Calculated properties

r2SCAN+D3(BJ)-ATM predicts that Au2BaSbSn in I-4m2 has a cell volume of 265.0 Å³ and a number of atoms in the cell of 10. rigid-ion Morse (force field) predicts that Nd2MnO4 in Fmmm (remark: doubtful: it relaxed to a cell whose proportions differ from the given one's by over 8%) has a cell volume V of 402.2 Å³ and a number of atoms in the cell of 28. PET-OMat-S (machine-learned potential) predicts that Rh3Cu2Pd in P-62m has a conventional cell volume of 82.36 Å³, a number of formula units Z of 1 and a volume per atom of 13.73 Å³. DFT-r2SCAN gives Al5As3Sb2 in Cm a unit-cell volume of 507.4 Å³ and a number of formula units Z of 2. DFT-PBE predicts that AlB6Ti2 in R-3m has a unit cell volume (hexagonal axes, 27 atoms) of 230.3 Å³. HSE12s predicts that As4MoNb in P2/m has a unit cell volume of 205.1 Å³ and a number of formula units Z of 2. DFT-r2SCAN predicts that SSe2Sn4Te in P2/m has a volume of the conventional unit cell of 222.7 Å³, a number of atoms in the cell of 8 and a volume per atom of 27.84 Å³. DFT-PBEsol gives Cd2InO6Sb in R3 a unit cell volume (hexagonal axes, Z = 3) of 376.1 Å³.